DFT results

- Bi1 Se2 (C2/m): HSE06+SOC ratio of electrical conductivity to relaxation time along the highest-conductivity axis at 600 K without doping 0.0086 ×10¹⁸ per Ω m s, ratio of electrical conductivity to relaxation time along the highest-conductivity axis at 900 K without doping 0.16 ×10¹⁸ per Ω m s, undoped electrical conductivity over relaxation time along the second principal axis at 600 K 0.0052 ×10¹⁸ per Ω m s, undoped electrical conductivity over relaxation time along the second principal axis at 900 K 0.11 ×10¹⁸ per Ω m s, relaxation-time-normalized conductivity at 600 K (undoped, third-highest principal value) 0.0011 ×10¹⁸ per Ω m s, relaxation-time-normalized conductivity at 900 K (undoped, third-highest principal value) 0.022 ×10¹⁸ per Ω m s
- ordered Hg₀.₁₂₅Cd₀.₈₇₅Te (F-43m): r²SCAN+SOC (remark: The undoped crystal's own electrons and holes change the coefficient by 10 μV/K or more up to 10¹⁸ per cm³ at 900 K, and the second set's often at heavier doping and lower temperature too. Those values hang on the gap, and on giving electrons and holes the same relaxation time. r2SCAN usually makes a gap too narrow. HSE06 gives these bands a gap of 1.00 eV) electrical conductivity per relaxation time σ/τ of the undoped material at 600 K 0.0064 ×10¹⁸ per Ω m s, electrical conductivity per relaxation time σ/τ of the undoped material at 900 K 0.088 ×10¹⁸ per Ω m s